Cu3Co3Se8 (R-3m) by DFT-r2SCAN -> volume per atom 18 Å³/atom
LaMn2GeN (Cmcm) by r2SCAN+rVV10 -> surface energy for the energetically favored orientation and termination 1.35 J/m2
HfFe₂Al₁₀ (No. 63) by DFT-r2SCAN -> shortest Fe–Al bond length 2.47 angstrom, minimum Al–Al interatomic distance 2.54 angstrom, shortest Hf–Al bond length 2.98 angstrom
Rb₂Np₃ZrO₁₂ (No. 166) by r2SCAN+U -> Rb 4p orbital occupancy per atom 6.0, occupied Rb 4p band center relative to the valence band maximum -9.44 eV, Np 6d orbital occupancy per atom 1.6, occupied Np 6d band center relative to the valence band maximum -3.09 eV, Np 5f orbital occupancy per atom 3.5, occupied Np 5f band center relative to the valence band maximum -1.31 eV